Computed values

Task: estimate the r²SCAN+U result for KCoO<sub>2</sub> in P4/nmm.
Answer: root mean square atomic displacement (K, ∥ c, 298 K) 0.126 Å, square root of the mean-square displacement (MSD) of K along an axis normal to c at 298 K 0.112 Å, root mean square atomic displacement (Co, ∥ c, 298 K) 0.082 Å, square root of the mean-square displacement (MSD) of Co along an axis normal to c at 298 K 0.078 Å, root mean square atomic displacement (O, ∥ c, 298 K) 0.103 Å and square root of the mean-square displacement (MSD) of O along an axis normal to c at 298 K 0.099 Å

Task: estimate the r²SCAN result for Sc<sub>3</sub>Pd<sub>2</sub>Ga in P4/mmm (remark: metallic, and in good metals electrons carry most of the heat).
Answer: carrier thermal conductivity at 300 K according to the Wiedemann–Franz law 32 W m⁻¹ K⁻¹, B/G ratio 2.88, longitudinal speed of sound 4.94 km s⁻¹, v<sub>t</sub> 2.40 km s⁻¹, Debye sound velocity v<sub>D</sub> 2.70 km s⁻¹, θ<sub>D</sub> 306 K and κ<sub>ph</sub>,min 0.78 W m⁻¹ K⁻¹

Q: What does r²SCAN give for ZrTi4Co5 in P4/mmm?
A: The bulk modulus B<sub>0</sub> is 153 GPa.

Task: estimate the r²SCAN result for V<sub>3</sub>W in Fm-3m.
Answer: magnetic moment per atom 0.0 μB/atom

Q: What does r²SCAN give for YSc<sub>2</sub>SiC in P4/mmm?
A: The formation energy from the elements is -0.7 eV/atom.

Q: What does r²SCAN + SOC give for conduction electrons in CuH (copper hydride) in P6<sub>3</sub>mc (remark: The undoped crystal's own electrons and holes change the coefficient by 10 μV/K or more up to 10¹⁸ per cm³ at 600 K and up to 10¹⁹ at 900 K, and the second set's often at heavier doping and lower temperature too. Those values hang on the gap, and on giving electrons and holes the same relaxation time. r2SCAN usually makes a gap too narrow. HSE06 gives these bands a gap of 1.46 eV)?
A: The Seebeck coefficient (1e+18 cm⁻³ doping, 900 K) is -172 μV/K, the Seebeck coefficient (1e+19 cm⁻³ doping, 900 K) is -401 μV/K, the Seebeck coefficient (1e+20 cm⁻³ doping, 900 K) is -240 μV/K and the Seebeck coefficient (1e+21 cm⁻³ doping, 900 K) is -81 μV/K.

Task: estimate the r²SCAN result for Au2O3 in Fdd2.
Answer: computed E<sub>gap</sub> 1.3 eV

Q: What does r²SCAN+rVV10 with HSE06 band edges give for the orthorhombic MgGeN<sub>2</sub>(010)/trigonal GeO<sub>2</sub>(10-10) interface?
A: The valence band discontinuity ΔE<sub>v</sub> (positive if higher in the film) is 1.02 eV and the conduction band discontinuity ΔE<sub>c</sub> (positive if higher in the film) is -0.25 eV.

Q: What does r²SCAN give for ThFeAsN in P4/nmm?
A: The distance to the convex hull is 0.0 meV per atom, the energy of cohesion is 5.82 eV/atom, the theoretical density is 8.63 g/cm³ and the ΔH<sub>f</sub> (incl. SOC) is -1.250 eV/atom.

Q: What does HSE give for KTlSe<sub>3</sub> in Cmc2<sub>1</sub>?
A: The computed direct band gap is 1.03 eV, the computed energy gap including spin-orbit interaction is 0.82 eV and the computed SOC-corrected minimum direct gap is 0.84 eV.

Task: estimate the r²SCAN result for AgInS<sub>2</sub> (silver indium sulfide) in R-3m.
Answer: distance to the convex hull 43 meV per atom, energy of cohesion 3.33 eV/atom and theoretical density 4.96 g/cm³
As measured, AgInS2 (chalcopyrite, I-42d) has a density of 5 g/cm³ (X-ray).

Q: What does HSE give for RbBa<sub>2</sub>Cl<sub>5</sub> in Immm?
A: The computed direct band gap is 5.77 eV and the computed energy gap including spin-orbit interaction is 5.77 eV.